DFT results

bismuth aluminum fluoride (BiAlF6) in #148, p-type conduction by HSE06 + spin-orbit coupling (remark: The holes are so heavy that they may hop rather than move in bands, which the calculation assumes) => thermoelectric power at room temperature and a carrier density of 1e+18 cm⁻³ 751 μV K⁻¹, thermoelectric power at room temperature and a carrier density of 1e+19 cm⁻³ 552 μV K⁻¹, thermoelectric power at room temperature and a carrier density of 1e+20 cm⁻³ 355 μV K⁻¹, thermoelectric power at room temperature and a carrier density of 1e+21 cm⁻³ 163 μV K⁻¹
La2IrAuGa intermetallic in #11 by r2SCAN => elastic constant C11 73.6 GPa, elastic constant C12 67.0 GPa, elastic constant C13 56.0 GPa, elastic constant C22 108 GPa, elastic constant C23 60.2 GPa, elastic constant C33 74.4 GPa
TiRh4Pt intermetallic in #216 by SevenNet-l3i5 (machine-learned potential) => lowest zone-center optical phonon frequency (negative if imaginary) -112.8 cm⁻¹
lithium rhenium oxide (Li5ReO6) in #12 by HSE06 => optical dielectric constant 3.92, refractive index (RI) 1.98, refractive index anisotropy (Δn) 0.063, sub-bandgap reflectance 0.108, electronic contribution to the polarizability 12.1 Å³ per formula unit
CsTe3Se in #2 by r²SCAN+rVV10 => ΔHf -0.5 eV atom⁻¹
diniobium pentoxide in #19, neutral Nb monovacancy, lattice site 4a (0.08 0.05 0.24), μ_Nb at the Nb-rich limit by r2SCAN => E_f 12.7 eV
yttrium aluminum oxide (Y4Al4O11) in #1, p-type conduction by HSE06 + spin-orbit coupling => thermoelectric power at room temperature and a carrier density of 1e+18 cm⁻³ 569 μV K⁻¹, thermoelectric power at room temperature and a carrier density of 1e+19 cm⁻³ 371 μV K⁻¹, thermoelectric power at room temperature and a carrier density of 1e+20 cm⁻³ 176 μV K⁻¹, thermoelectric power at room temperature and a carrier density of 1e+21 cm⁻³ 30 μV K⁻¹
(NH3OH)2SiF6·2H2O in #15 by r²SCAN+rVV10 => DOS effective mass md* of the conduction band 1.4 m_0, effective density of states in the conduction band at room temperature 4e+19 cm^-3, splitting between the lowest and second-lowest conduction bands 0.32 eV, hole mass 17 m_0, hole density-of-states effective mass 20 m_0, effective density of states at the valence band edge at room temperature 2.2e+21 cm^-3
lead titanium oxide (Pb2Ti3O8) in #12, Al dopant on a Ti site, 2a (0, 0, 0) by HSE06 => transition level ε(1+/1−) measured from the VBM 0.30 eV, transition level ε(1+/1−) measured down from the CBM 2.51 eV
high-temperature germanium disulphide, Al dopant on a Ge site by the study of a defect (r²SCAN+rVV10, along one configuration coordinate) => defect luminescence FWHM at room temperature 0.36 eV, defect electron-phonon coupling strength (Huang-Rhys S) 9.8
SbSiTe3 in R-3 by r²SCAN+rVV10 => per-axis rms displacement of Sb atoms from equilibrium at 0 K 0.045 Å, per-axis rms displacement of Si atoms from equilibrium at 0 K 0.052 Å, per-axis rms displacement of Te atoms from equilibrium at 0 K 0.043 Å
silver palladium selenide (AgPdSe4) in #13 by r2SCAN => reflectance at 450 nm 44 %, reflectance at 550 nm 43 %, reflectance at 633 nm 42 %, reflectance at 650 nm 42 %
Zr2Mn3 intermetallic in #43 by r2SCAN => density of electronic states at εF 0.77 per eV per atom
CaCuScTe3 in P21/m by HSE06 + spin-orbit coupling => 600 K thermoelectric power (TEP) without doping -38 μV K⁻¹, 900 K thermoelectric power (TEP) without doping -32 μV K⁻¹
magnesium aluminum telluride (MgAl2Te4) in #82, (102) facet by r²SCAN+rVV10 => specific surface energy 0.6 J m⁻²
delta-tungsten mononitride in #187, strained +1.8% in shear between [1-100] and [11-20] by PET-OMat-S (machine-learned potential) => lowest zone-center optical phonon frequency (negative if imaginary) 328.9 cm⁻¹
platinum monoboride in #164 by r2SCAN => ε′(633 nm) 13, absorptive part ε2 of the complex permittivity for 633 nm light 25
Ta2Ru5SiB2 in #127 by r2SCAN => orbital-resolved DOS at EF for Ta 5d (eV⁻¹ per Ta atom) 0.48, orbital-resolved DOS at EF for Ru 4d (eV⁻¹ per Ru atom) 0.29, orbital-resolved DOS at EF for Si 3p (eV⁻¹ per Si atom) 0.058, orbital-resolved DOS at EF for B 2p (eV⁻¹ per B atom) 0.083
GdB2, (11-20) film, about 8 Å thick by PBEsol => unit-cell edge length a 3.904 Å, cell parameter along the b axis 5.657 Å, mean distance to the closest neighbouring atom 2.035 Å, thickness d from the bottommost to the topmost atom 6.830 Å
Sr2Au3In2 in Cmcm by r2SCAN => orbital-resolved DOS at EF for Sr 4d (eV⁻¹ per Sr atom) 0.43, orbital-resolved DOS at EF for Au 5d (eV⁻¹ per Au atom) 0.061, orbital-resolved DOS at EF for In 5s (eV⁻¹ per In atom) 0.066, orbital-resolved DOS at EF for In 5p (eV⁻¹ per In atom) 0.50
Ti3Ni7 intermetallic in #12 by r2SCAN => ε2 at 3 eV excluding the intraband (Drude) term 25, ε2 at 5 eV excluding the intraband (Drude) term 7.8
yttrium chromate(V) in #141 by r²SCAN+U => computed E_gap 0.4 eV
MgSeO3·2H2O in #14 by r2SCAN => electron polaron coupling constant α 4.44, polaron binding energy for electrons 338 meV, hole polaron coupling constant (Froehlich alpha) 6.82, mean LO phonon frequency ωLO 72 meV
a-La0.56Si0.44O1.05N0.45 by a learned potential => mass density 5.061 g cm⁻³, number density n 67.204 atoms/nm³, average cation coordination number 5.720
tin(II) oxide in #29 by r²SCAN+rVV10 and r²SCAN => electron polaron coupling constant α 0.893, polaron binding energy for electrons 49 meV, electron effective mass including polaronic renormalisation 0.60 m_0, hole polaron coupling constant (Froehlich alpha) 1.17, h⁺ polaron binding energy 64 meV, polaron effective mass mp* (holes) 1.1 m_0
TaN(11-20) (P-62m) on Heusler Co2MnSn(100) by r²SCAN+rVV10 => shortest film–substrate distance 1.98 Å
lanthanum telluride (La2Te) in #63 by r²SCAN+rVV10 => density of electronic states at εF 0.87 per eV per atom
plutonium bromide (PuBr2) in #186 by HSE06 => computed E_gap 0.0 eV
scandium indium telluride (ScInTe3) in #156 by HSE06 => computed minimum direct energy gap 1.39 eV, computed band gap with SOC 0.82 eV
Tl2MoO2F4 in Ama2 by r2SCAN => distance to the convex hull 0.0 meV atom⁻¹, cohesive energy 4.38 eV atom⁻¹, ρ 6.72 g cm⁻³, DFT+SOC formation energy -2.229 eV atom⁻¹
manganese iron silicide (MnFe3Si8) in #123 by r²SCAN + spin-orbit coupling => Mn orbital moment for magnetization along the c axis 0.004 Bohr magnetons
nickel cobalt vanadium sulfide (NiCo4VS8) in #160, neutral vanadium monovacancy, under vanadium-rich conditions by r2SCAN => unrelaxed formation energy E_f 5.09 eV